Ca2Ge3O8 in No. 12 / r2SCAN / strongest infrared line wavenumber 379 cm^-1 / integrated intensity of the strongest infrared absorption band 2358 km/mol / total infrared intensity 8640 km/mol / highest LO frequency of the IR-active modes 748 cm^-1
Mn6O7F5 in No. 8 / r2SCAN+U and HSE06 / strongest infrared line wavenumber 642 cm^-1 / integrated intensity of the strongest infrared absorption band 4764 km/mol / total infrared intensity 13026 km/mol / highest LO frequency of the IR-active modes 832 cm^-1
BaYAuTe2S in Cmcm / r2SCAN+rVV10 and r2SCAN / strongest infrared line wavenumber 122 cm^-1 / integrated intensity of the strongest infrared absorption band 392 km/mol / total infrared intensity 1691 km/mol / highest LO frequency of the IR-active modes 246 cm^-1
TiPb9O11 in No. 75 / r2SCAN+rVV10 and r2SCAN / strongest infrared line wavenumber 255 cm^-1 / integrated intensity of the strongest infrared absorption band 5461 km/mol / total infrared intensity 21076 km/mol / highest LO frequency of the IR-active modes 755 cm^-1
Bi2Ca4O in No. 139 / r2SCAN+rVV10 and r2SCAN / strongest infrared line wavenumber 328 cm^-1 / integrated intensity of the strongest infrared absorption band 1809 km/mol / total infrared intensity 3812 km/mol / highest LO frequency of the IR-active modes 374 cm^-1
InScY2S6 in No. 146 / r2SCAN / strongest infrared line wavenumber 249 cm^-1 / integrated intensity of the strongest infrared absorption band 2776 km/mol / total infrared intensity 6850 km/mol / highest LO frequency of the IR-active modes 363 cm^-1
Gd4Na5Si4O16F in No. 82 / r2SCAN and HSE06 / strongest infrared line wavenumber 924 cm^-1 / integrated intensity of the strongest infrared absorption band 3931 km/mol / total infrared intensity 18112 km/mol / highest LO frequency of the IR-active modes 1036 cm^-1
Ba5B3O9Br in No. 20 / r2SCAN / strongest infrared line wavenumber 1175 cm^-1 / integrated intensity of the strongest infrared absorption band 2979 km/mol / total infrared intensity 12244 km/mol / highest LO frequency of the IR-active modes 1315 cm^-1
BiGdO4 in No. 15 / r2SCAN and PBEsol / strongest infrared line wavenumber 472 cm^-1 / integrated intensity of the strongest infrared absorption band 766 km/mol / total infrared intensity 4534 km/mol / highest LO frequency of the IR-active modes 627 cm^-1
Ba6Hf5S16 in I4/mmm / r2SCAN+rVV10 and r2SCAN / strongest infrared line wavenumber 80 cm^-1 / integrated intensity of the strongest infrared absorption band 7122 km/mol / total infrared intensity 25390 km/mol / highest LO frequency of the IR-active modes 422 cm^-1
Al2BaTe2Se2 in No. 66 / r2SCAN+rVV10 and r2SCAN / strongest infrared line wavenumber 302 cm^-1 / integrated intensity of the strongest infrared absorption band 511 km/mol / total infrared intensity 1925 km/mol / highest LO frequency of the IR-active modes 381 cm^-1
Ca2GeB2O7 in No. 113 / r2SCAN / strongest infrared line wavenumber 647 cm^-1 / integrated intensity of the strongest infrared absorption band 2197 km/mol / total infrared intensity 9735 km/mol / highest LO frequency of the IR-active modes 1308 cm^-1
BiNiO3 in P-1 / r2SCAN+U and PBEsol+U / strongest infrared line wavenumber 381 cm^-1 / integrated intensity of the strongest infrared absorption band 317 km/mol / total infrared intensity 3581 km/mol / highest LO frequency of the IR-active modes 576 cm^-1
SiTe in Cmc21 / r2SCAN+rVV10 and r2SCAN / strongest infrared line wavenumber 306 cm^-1 / integrated intensity of the strongest infrared absorption band 186 km/mol / total infrared intensity 253 km/mol / highest LO frequency of the IR-active modes 510 cm^-1
Fe4O9P2 in No. 14 / r2SCAN+U and HSE06 / strongest infrared line wavenumber 1108 cm^-1 / integrated intensity of the strongest infrared absorption band 1036 km/mol / total infrared intensity 9978 km/mol / highest LO frequency of the IR-active modes 1171 cm^-1
Gd3ONTe2 in No. 62 / r2SCAN and PBEsol / strongest infrared line wavenumber 324 cm^-1 / integrated intensity of the strongest infrared absorption band 1725 km/mol / total infrared intensity 6530 km/mol / highest LO frequency of the IR-active modes 600 cm^-1